DFT results

Compound  Space group  Functional  Result
trigonal silver tin antimonide (AgSn2Sb3)  P-3m1, no. 164  r2SCAN  unit cell volume (6 atoms) 162.1 Å³
Mg4ScTi3Rh4Pt4  P-42m  PET-OMAD-S (machine-learned potential)  volume of the unit cell 240.6 Å³; number of atoms in the cell 16; volume per atom 15.04 Å³
hexagonal ScMn6Sn6 intermetallic  P6/mmm, no. 191  r2SCAN  volume of the unit cell 243.5 Å³; number of formula units Z 1; volume per atom 18.73 Å³
trigonal InSbTe3  P3m1, no. 156  r²SCAN+rVV10  unit-cell volume 161.6 Å³; number of formula units Z 1
orthorhombic tantalum iridium boride (TaIrB)  Pnma, no. 62  PBE  conventional cell volume 151.9 Å³; number of atoms in the cell 12
tetragonal SrCa5Ge2O2  I4/mmm, no. 139  r²SCANh  volume of the conventional unit cell (20 atoms) 431.9 Å³; volume per atom 21.60 Å³
rhombohedral magnesium scandium sulfide (MgScS2)  R-3m, no. 166  HISS  unit cell volume (hexagonal axes, Z = 3) 209.3 Å³; volume per atom 17.44 Å³
tetragonal gadolinium rhodium phosphide (GdRhP)  I4_1md, no. 109  PET-OMat-S (machine-learned potential)  cell volume V (12 atoms) 230.0 Å³